Ba3SrTi4O12 [I4mm] | r2SCAN+rVV10 | unit-cell volume 502.0 Å³ | number of formula units Z 2 | volume per atom 12.55 Å³
pyrite-type SiN$_2$ | GFN1-xTB (tight binding) | unit-cell volume (Z = 4) 92.43 Å³
HfRhPdPt [Pmmm] | r2SCAN meta-GGA | unit-cell volume (Z = 1) 62.32 Å³ | volume per atom 15.58 Å³
Si3B4O12 [P1] | r2SCAN+rVV10 | unit-cell volume (Z = 1) 231.4 Å³